First-principles data

Bi12SnO20 (I23, no. 197), -3.6% uniaxial deformation along [111] | r2SCAN | wavenumber of the lowest-lying optical phonon at the Brillouin zone centre (negative if imaginary): 44.21 cm-1
LiAlTe2 (I-42d, no. 122) | PBEsol | wavenumber of the lowest-lying optical phonon at the Brillouin zone centre (negative if imaginary): 46.26 cm-1 | Tr(κL)/3 at 300 K: 4.075 W/m·K | lattice contribution to the thermal conductivity normal to the c axis at 300 K: 3.676 W/m·K | c-axis component of the lattice thermal conductivity tensor at 300 K: 4.872 W/m·K | isotropic average of the lattice thermal conductivity tensor at 300 K in the absence of isotopic disorder: 4.189 W/m·K
ordered Hf0.5Zr0.5O2 (I-4m2, no. 119), P = 2.5 GPa | r2SCAN | wavenumber of the lowest-lying optical phonon at the Brillouin zone centre (negative if imaginary): 132.6 cm-1 | Tr(κL)/3 at 300 K: 14.71 W/m·K | lattice contribution to the thermal conductivity normal to the c axis at 300 K: 18.36 W/m·K | c-axis component of the lattice thermal conductivity tensor at 300 K: 7.404 W/m·K | isotropic average of the lattice thermal conductivity tensor at 300 K in the absence of isotopic disorder: 14.81 W/m·K
triclinic CaGe2O5, +2% (100) biaxial strain | r2SCAN | wavenumber of the lowest-lying optical phonon at the Brillouin zone centre (negative if imaginary): 96.85 cm-1
BaSnTe2 (R-3m, no. 166) | PET-MAD-S 1.6 (machine-learned potential) | wavenumber of the lowest-lying optical phonon at the Brillouin zone centre (negative if imaginary): 41.14 cm-1
MoFe5 (C2/m, no. 12), keeping the MoCr5 lattice | r2SCAN (remark: doubtful) | wavenumber of the lowest-lying optical phonon at the Brillouin zone centre (negative if imaginary): 169.2 cm-1
Cs4BaSr3Bi4 (I-42m), -0.8% biaxial strain in the (001) plane | PET-OMat-S (machine-learned potential) | wavenumber of the lowest-lying optical phonon at the Brillouin zone centre (negative if imaginary): 25.60 cm-1
B2 CoGa (Pm-3m, no. 221), biaxially strained by +3% in the (111) plane, cell otherwise fixed | LDA | wavenumber of the lowest-lying optical phonon at the Brillouin zone centre (negative if imaginary): 205.2 cm-1
Ag2CdSiTe4 (I-42m) | PET-OMAD-S (machine-learned potential) | wavenumber of the lowest-lying optical phonon at the Brillouin zone centre (negative if imaginary): 30.27 cm-1
Cu2Hg2Sc2TeS5 (P1, no. 1) | HSE06 | wavenumber of the lowest-lying optical phonon at the Brillouin zone centre (negative if imaginary): 30.06 cm-1
CdNbPt2 (P4/mmm, no. 123) | LDA | wavenumber of the lowest-lying optical phonon at the Brillouin zone centre (negative if imaginary): 88.89 cm-1
ordered AlAs0.2Sb0.8 (R3m, no. 160) | PET-MAD-S 1.6 (machine-learned potential) | wavenumber of the lowest-lying optical phonon at the Brillouin zone centre (negative if imaginary): 38.36 cm-1